{"formula": "orthorhombic Fe₃CoPt₂Ni₂", "sg": "Pmmm", "xc": "r2SCAN", "remark": "another spin order may be lower", "total spin moment per formula unit [μB]": 12.98}
{"formula": "cubic Ca₃Ru₄Ga₄", "sg": "I4̄3m", "xc": "r2SCAN", "total spin moment per formula unit [μB]": 0.00}
{"formula": "layered LiNiO2", "sg": "R-3m", "xc": "LDA", "remark": "another spin order may be lower", "total spin moment per formula unit [μB]": 1.00}
{"formula": "triclinic RbMg₂PuCl₈", "sg": "P1̄", "xc": "r2SCAN+rVV10", "total spin moment per formula unit [μB]": 5.00}